First-principles data

compound; symmetry; functional; result
Ba2ScBiO6; Fm-3m; r2SCAN meta-GGA; volume of the conventional unit cell (Z = 4) 592.1 Å³
zinc-blende Sn0.5Ge0.5; -; optB88-vdW; "conventional cell volume (8 atoms) 241.6 Å³; volume per atom 30.20 Å³"
Ag5TiS4; P-1; r2SCAN+rVV10; "volume of the conventional unit cell 750.0 Å³; number of atoms in the cell 40; volume per atom 18.75 Å³"
monoclinic InGaO3; C2/m; GGA-PBE; "unit cell volume 240.4 Å³; number of formula units Z 4"